We ran DFT (r2SCAN) on V6ON5 (P-62m) and found that its net magnetic moment is 0.00 μB/formula unit.
We ran DFT (PBEsol) on OsGaCl6 (osmium gallium chloride) (R-3m, #166) (remark: not the ground state) and found that its net magnetic moment is 0.00 μB/formula unit.
We ran r²SCAN+rVV10 on CsHSe (R3m) and found that its net magnetic moment is 0.00 μB/formula unit.
We ran r²SCAN+U+rVV10 on KSrFeCl5 (potassium strontium iron chloride) (C2/c, #15) and found that its net magnetic moment is 4.0 μB/formula unit.
We ran r²SCAN+rVV10 on Mn2Ga2Se5 (manganese gallium selenide) (P-3m1, #164) and found that its net magnetic moment is 0.00 μB/formula unit.
When CsCl-type AlTi is calculated with DFT (r2SCAN), the net magnetic moment is 0.00 μB/formula unit.
We ran hybrid DFT (HSE06) on Zn8Se7S (F-43m, #216) and found that its net magnetic moment is 0.00 μB/formula unit.
When TiRhAs (titanium rhodium arsenide) (Pnma, #62) is calculated with DFT (PBE), the net magnetic moment is 0.00 μB/formula unit.
We ran DFT (r2SCAN) on PbVO4 (lead vanadium oxide) (I41/amd, #141) and found that its net magnetic moment is 0.00 μB/formula unit.
We ran DFT (r2SCAN) on HgAs2O6 (P-31m, #162) and found that its net magnetic moment is 0.00 μB/formula unit.
We ran r²SCAN+rVV10 on Sr2PH (Fm-3m, #225) and found that its net magnetic moment is 0.00 μB/formula unit.
We ran r²SCAN+rVV10 on CsCuUS4 (cesium copper uranium sulfide) (P21/m, #11) and found that its net magnetic moment is 1.18 μB/formula unit.
When Lu2TaMnC3 (lutetium tantalum manganese carbide) (Cm, #8) is calculated with DFT (r2SCAN), the net magnetic moment is 0.00 μB/formula unit.
When Ba2CeYTi2N6 (P21) is calculated with DFT (r2SCAN) (remark: the magnetic order is undecided), the net magnetic moment is 1.00 μB/formula unit.
When Al3Ge2As3 (R3m, #160) is calculated with DFT (r2SCAN), the net magnetic moment is 0.00 μB/formula unit.
We ran DFT (r2SCAN) on the Eu-Rh-In compound EuRhIn (Pnma, #62) and found that its net magnetic moment is 6.95 μB/formula unit.
We ran r²SCAN+rVV10 on alpha-BeO and found that its net magnetic moment is 0.00 μB/formula unit.
We ran vdW-DF-cx on Zr2Al4C5 (zirconium aluminum carbide) (R-3m, #166) and found that its net magnetic moment is 0.00 μB/formula unit.
We ran DFT (LDA) on the Ir-Ni compound Ir7Ni (Fm-3m, #225) (remark: doubtful: the smearing may have much effect on the result) and found that its net magnetic moment is 1.01 μB/formula unit.
We ran DFT (r2SCAN) on TiCoB (titanium cobalt boride) (Pmma, #51) and found that its net magnetic moment is 0.00 μB/formula unit.
When LuNd4Li5Se2S8 (P1, #1) is calculated with DFT (r2SCAN) (remark: 4f moments left out), the net magnetic moment is 0.00 μB/formula unit.
When the Cr-Rh compound CrRh4 (I4/m, #87) is calculated with DFT (LDA), the net magnetic moment is 1.48 μB/formula unit.
We ran DFT (r2SCAN) on Rb3Hg2F9 (P-3m1) and found that its net magnetic moment is 0.00 μB/formula unit.
When MoTlF6 (molybdenum thallium fluoride) (R-3, #148) is calculated with DFT (LDA) (remark: another spin order may be lower), the net magnetic moment is 0.99 μB/formula unit.